First-principles data

MgZn in R-3m; GGA-PBEsol (remark: doubtful: it includes the strain energy of another functional's geometry); relative energy vs. the P63/mmc polymorph: 99.99 meV/atom